Computed values

compound; functional; largest altermagnetic splitting [eV]; mean altermagnetic splitting [eV]; lead of the best altermagnetic order over the best other [meV per magnetic atom]
LiNbO3-type manganese metastannate; r2SCAN+U; 0.14; 0.033; 4.5